First-principles data

We ran r²SCAN on Li3PtBi (space group R3m) and found that its volume of the conventional unit cell (hexagonal axes, Z = 3) is 257.4 Å³.

We ran LDA on α-AgF2 (space group Pbca) and found that its volume of the unit cell (Z = 4) is 154.1 Å³.

When ZnAg2SiTe4 (space group I-4) is calculated with B1WC, the conventional cell volume (16 atoms) is 460.9 Å³.

When cubic HfSrO3 (space group Pm-3m) is calculated with GGA-PBEsol, the volume of the unit cell (5 atoms) is 69.66 Å³.

When HfTiSi2 (space group Cmmm) is calculated with GGA-PBE, the unit cell volume is 130.1 Å³ and the number of formula units Z is 2.

When Nb4TaTi3 (space group Immm) is calculated with r²SCAN, the cell volume V is 283.7 Å³ and the number of formula units Z is 2.

When EuI2 (space group Pnma) is calculated with PET-OMat-S+D3(BJ) (machine-learned potential), the unit-cell volume is 477.7 Å³ and the number of atoms in the cell is 12.

We ran PBE+D3(BJ) on SnO2 (space group P-3m1) and found that its cell volume (3 atoms) is 41.02 Å³.

We ran vdW-DF3-opt2 on BiAu2Se (space group R-3m) and found that its cell volume V (hexagonal axes) is 275.3 Å³, its number of atoms in the cell is 12 and its volume per atom is 22.94 Å³.

When Sn2InAgLi4 (space group R-3m) is calculated with PET-MAD-S 1.6 (machine-learned potential), the unit cell volume (hexagonal axes) is 435.9 Å³ and the number of formula units Z is 3.

When Ir2TaTi (space group Pm) is calculated with HSE, the unit-cell volume (Z = 1) is 62.77 Å³.

We ran r²SCAN on Al9Sb8N (space group P1) and found that its unit cell volume is 1451 Å³ and its number of atoms in the cell is 54.

When Ba6Mn5V2O42P11 (space group P1) is calculated with r2SCAN+U, the volume of the conventional unit cell (Z = 1) is 880.4 Å³.

When BiScSe (space group P4/nmm) is calculated with GGA-PBEsol, the unit cell volume is 146.8 Å³ and the number of formula units Z is 2.

We ran r²SCAN on CaLaMgAl (space group F-43m) and found that its volume of the unit cell is 456.3 Å³ and its number of formula units Z is 4.

When TiAg3CuTe4 (space group I222) is calculated with HSE, the volume of the unit cell is 509.5 Å³ and the number of atoms in the cell is 18.